Compound  Space group  Method  Result
V4OF11  P1  r2SCAN + SOC  μ₀M_spin 0.41 T
Tl4Y3PaTe8  R-3m  r2SCAN+rVV10  absolute local spin moment on Pa including SOC 1.30 Bohr magnetons